First-principles data

When sodium antimonite in C2/c, no. 15 is calculated with r2SCAN+D4, the formation energy per atom is -1.6 eV atom⁻¹.